## VCoIr2 in P4/mmm
r2SCAN results
mean Bader atomic volume of vanadium: 8.5 Å3
mean Bader atomic volume of cobalt: 10.2 Å3
mean Bader atomic volume of iridium: 16.6 Å3

## IrPSe in Pmn2$_{1}$, #31
r2SCAN results
electron effective mass along c: 0.45 m₀
effective mass of electrons along the crystallographic b axis: 0.65 m₀
electron m* (∥ a): 0.78 m₀

## Zr9S2 in I41/amd
r2SCAN results
mean Bader atomic volume of zirconium: 21.1 Å3
mean Bader atomic volume of sulfur: 20.6 Å3

## C15 ZrMo2 in Fd-3m, (110) surface, ending in half a plane of Mo over ZrMo
r2SCAN results
vertical relaxation of surface molybdenum (negative towards the centre of the slab): -0.29 Å

## FeCa$_{4}$ in Pm$\bar{3}$m, #221
r2SCAN results
formation energy per atom: 0.28 eV atom⁻¹

## Sn$_{2}$Ge$_{4}$Te$_{7}$ in R$\bar{3}$m, #166
r²SCAN+rVV10 results
volume-normalized absorption cross section of a small nanosphere in water (400–700 nm): 8.2 μm²/μm³
volume-normalized absorption cross section of a small nanosphere in water (700–1350 nm): 2.6 μm²/μm³

## R-3m PdCoO2(0001) on P-3m1 CaCd2P2(0001)
r²SCAN+rVV10 results
remark: this method failed a lab check: work of separation
ideal work of separation: 2.58 J m-2

## SbI2F6 in P-1
r²SCAN+rVV10 results
⟨q$_{Bader}$⟩(Sb): 3.39 e
⟨q$_{Bader}$⟩(I): 0.47 e
⟨q$_{Bader}$⟩(F): -0.72 e